r2SCAN meta-GGA predicts that Y2MnPt7P3 in I-4m2 has a total magnetic moment of 0.00 μB per formula unit.

HSE06 hybrid DFT predicts that CsAlTiO4 in F-43m has a total magnetic moment of 0.00 μB per formula unit.